Calculated properties

[DFT (r2SCAN)] TiNb₂Ru₃ intermetallic (P3̄m1, #164), (101̄0) slab, t_film = 3.8 Å: γ_surf = 2.5 J/m2
[DFT (r2SCAN)] ZrTi3N4 (R-3m), (01-15) surface: γ_surf = 1.8 J/m2